Computed values

We ran r2SCAN on K₃YB₂O₆ (space group #58) and found that its unit cell volume (24 atoms) is 352.3 Å³. We ran r2SCAN on CrNb₈Lu₇C₁₆ (space group #2) and found that its unit cell volume is 393.0 Å³, its number of formula units Z is 1 and its volume per atom is 12.28 Å³. When Pt₃ZnO₄ (space group #218) is calculated with r2SCAN, the unit cell volume (Z = 2) is 187.7 Å³. When CuAu-ordered copper indium telluride is calculated with r2SCAN+D3(BJ)-ATM, the unit cell volume is 119.7 Å³ and the number of formula units Z is 1. When V₃Tm₂Ge₄ (space group #62) is calculated with r2SCAN, the unit cell volume is 614.9 Å³, the number of formula units Z is 4 and the volume per atom is 17.08 Å³. We ran HSE12 on ZnTiSi (space group #63) and found that its unit cell volume (Z = 4) is 179.6 Å³ and its volume per atom is 14.96 Å³. We ran PBEsol on Al₃Cu₂Ag (space group #42) and found that its unit cell volume (24 atoms) is 352.1 Å³. We ran vdW-DF-C09 on CuAuK₄As₂ (space group #12) and found that its unit cell volume (16 atoms) is 434.7 Å³ and its volume per atom is 27.17 Å³. When SnPb₂Se₂Te (space group #44) is calculated with PET-MAD-S 1.6 (machine-learned potential), the unit cell volume (Z = 2) is 370.0 Å³. When TaCs₂NBr₄ (space group #99) is calculated with HSEsol, the unit cell volume is 276.9 Å³ and the number of formula units Z is 1. When ScSH (space group P-6m2) is calculated with WC, the unit cell volume is 36.01 Å³ and the number of formula units Z is 1. When A-site-ordered spinel Cr₄GaCuS₈ is calculated with r2SCAN, the unit cell volume is 982.8 Å³ and the number of atoms in the cell is 56. When cadmium stannate (space group #227) is calculated with r2SCAN, the unit cell volume is 776.7 Å³ and the number of atoms in the cell is 56. We ran PBE on tetragonal barium titanate and found that its unit cell volume is 67.46 Å³, its number of atoms in the cell is 5 and its volume per atom is 13.49 Å³. We ran PBEsol on V6CrMn (space group Cmmm) and found that its unit cell volume (Z = 2) is 196.3 Å³ and its volume per atom is 12.27 Å³. When NdLi₈C (space group #139) is calculated with r2SCAN+rVV10, the unit cell volume is 421.2 Å³ and the number of formula units Z is 2.